First-principles data

formula, symmetry, theory, result
Ba2NiRhSi2, No. 115, r2SCAN + SOC, "orbital moments (spins along c, Rh) 0.003 μB; orbital moments (spins along a, Ni) 0.006 μB; orbital moments (spins along a, Rh) 0.002 μB"
VSb2 (vanadium diantimonide), No. 140, r2SCAN + SOC, "orbital moments (spins along c, V) -0.035 μB"
Fe2NiPd9, No. 123, r2SCAN + SOC, "orbital moments (spins along c, Ni) 0.076 μB; orbital moments (spins along a, Ni) 0.089 μB"
Sc12Co6Rh, No. 204, r2SCAN + SOC, "orbital moments (spins along a, Sc) -0.002 μB; orbital moments (spins along a, Co) 0.031 μB; orbital moments (spins along a, Rh) 0.009 μB"